DFT results

Within r2SCAN, Al3 Ca2 Ru1 (R-3m, rhombohedral) is found to have a Vzz at the Ca nucleus of 1.71 ×10²¹ V/m², an EFG asymmetry parameter η at the Ca site of 0.00, a Ca quadrupolar coupling constant CQ (absolute value) of 1.69 MHz, a position of the highest-frequency peak in the calcium NQR spectrum of 0.362 MHz, a Vzz at the Ru nucleus of 0.47 ×10²¹ V/m² and an EFG asymmetry parameter η at the Ru site of 0.00. Within r2SCAN, Ge1 N1 Pt1 Sr2 (P2_1/m, monoclinic) is found to have a Vzz at the Ge nucleus of 10.0 ×10²¹ V/m², an EFG asymmetry parameter η at the Ge site of 0.87, a Ge quadrupolar coupling constant CQ (absolute value) of 47.6 MHz, a position of the highest-frequency peak in the germanium NQR spectrum of 7.42 MHz, a Vzz at the N nucleus of 2.26 ×10²¹ V/m² and an EFG asymmetry parameter η at the N site of 0.26.